First-principles data

compound  symmetry  functional  conventional cell volume (6 atoms) [Å³]
LaRhSi  #129  BEEF-vdW  127.9